formula, symmetry, theory, result
tetragonal BeZnO2, I-42d, SevenNet-0 (machine-learned potential), conventional cell volume 148.8 Å³; number of formula units Z 4
monoclinic SrHf2CoP4, C2/m, DFT-r2SCAN, unit cell volume 1247 Å³; number of formula units Z 8
monoclinic La2SO6, C2/c, DFT-PBE, unit cell volume (36 atoms) 504.0 Å³; volume per atom 14.00 Å³
trigonal ordered Cd0.5Zn0.5Se, P3m1, PET-OMat-S (machine-learned potential), unit cell volume (4 atoms) 106.8 Å³; volume per atom 26.71 Å³
CS2, P42/mnm, HSE06+D3, unit-cell volume 186.2 Å³; number of formula units Z 2; volume per atom 31.03 Å³
tausonite (SrTiO3), -, rigid-ion Morse (force field), unit cell volume (5 atoms) 60.36 Å³; volume per atom 12.07 Å³
rhombohedral BiTe7S16, R-3m, HSE06+D3, unit cell volume (hexagonal axes) 1681 Å³; number of atoms in the cell 72
BaPaUO6, P4/nmm, DFT-r2SCAN, cell volume 321.8 Å³; number of formula units Z 2
orthorhombic CoCu3Al8, C222, DFT-r2SCAN, unit cell volume 337.9 Å³; number of atoms in the cell 24; volume per atom 14.08 Å³
tetragonal ordered Hf0.25Zr0.75O2, P-42m, DFT-PBEsol, volume of the conventional unit cell 132.3 Å³; number of atoms in the cell 12
Eu3BiO7, P-1, DFT-r2SCAN, unit cell volume 319.2 Å³; number of atoms in the cell 22
Sc3AlO, Pm-3m, vdW-DF3-opt2, volume of the unit cell 82.54 Å³; number of formula units Z 1
trigonal In2Sn7, P-31m, DFT-PBEsol, volume of the unit cell (Z = 1) 238.0 Å³; volume per atom 26.44 Å³
Li2GeF6, R3, PBEsol+D3, "unit-cell volume (hexagonal axes, 27 atoms) 289.7 Å³"
trigonal Cd3Zn3SeTe5, P3m1, r²SCAN0, unit cell volume (12 atoms) 366.9 Å³
In2STe2, Cc, DFT-r2SCAN, cell volume V (Z = 4) 688.6 Å³
tetragonal CsN3, P4/mmm, DFT-HSE06, unit cell volume (4 atoms) 93.68 Å³
triclinic Ba2CaB2Se5S, P1, DFT-r2SCAN, unit cell volume 298.2 Å³; number of atoms in the cell 11
orthorhombic BaSrF2Cl2, Imma, PET-MAD-S 1.6 (machine-learned potential), volume of the unit cell 522.1 Å³; number of formula units Z 4
orthorhombic Mg2H2GeO5, Imm2, MACE-MPA-0 (machine-learned potential), volume of the conventional unit cell 512.3 Å³; number of formula units Z 4
monoclinic In2Sn2O7, C2/m, DFT-HSE06, unit cell volume 328.3 Å³; number of atoms in the cell 22
Cd2SeTe, I-42d, DFT-r2SCAN, cell volume V (16 atoms) 511.0 Å³; volume per atom 31.94 Å³
Ge-IV, -, DFT-PBE, unit-cell volume 352.3 Å³; number of atoms in the cell 16
monoclinic HfTiN, Pm, DFT-r2SCAN, cell volume V 165.7 Å³; number of atoms in the cell 12
tetragonal MgTaSb, P4/nmm, DFT-HSE06, volume of the unit cell 126.6 Å³; number of formula units Z 2
orthorhombic GaAlPSb, Pmm2, DFT-PBEsol, unit cell volume 97.34 Å³; number of formula units Z 1
Cu2ScGaO4, P-3m1, vdW-DF-C09, volume of the unit cell 94.74 Å³; number of formula units Z 1
rhombohedral YPtCl7, R3, r²SCAN+D4, "unit cell volume (hexagonal axes, Z = 3) 747.4 Å³"
cubic ScF3, -, vdW-DF2, unit cell volume 68.60 Å³; number of formula units Z 1
trigonal BaMg2Sb2, P-3m1, DFT (LDA), cell volume V 153.7 Å³; number of formula units Z 1; volume per atom 30.74 Å³
cubic MnAl, Pm-3m, DFT-r2SCAN, volume of the conventional unit cell 27.73 Å³; number of atoms in the cell 2; volume per atom 13.86 Å³
tetragonal CsNa2BN2, I4/mmm, DFT-PBEsol, volume of the unit cell 197.2 Å³; number of atoms in the cell 12; volume per atom 16.44 Å³